DFT results

BaLaAuTe2Se (Cmcm), electrons
functional: r²SCAN with spin–orbit coupling
remark: The undoped crystal's own electrons and holes change the coefficient by 10 μV/K or more up to 10¹⁸ per cm³ at 900 K, and the second set's often at heavier doping and lower temperature too. Those values hang on the gap, and on giving electrons and holes the same relaxation time. r2SCAN usually makes a gap too narrow. HSE06 gives these bands a gap of 1.31 eV
maximum S²σ/τ at 300 K: 5.7 ×10¹⁰ W/(m K² s)
maximum S²σ/τ at 600 K: 17 ×10¹⁰ W/(m K² s)
maximum S²σ/τ at 900 K: 29 ×10¹⁰ W/(m K² s)

KLiS (P4/nmm, no. 129)
functional: DFT (r2SCAN)
E_above_hull: 0.0 meV per atom
energy of cohesion: 3.22 eV per atom
crystal density: 2.01 g/cm3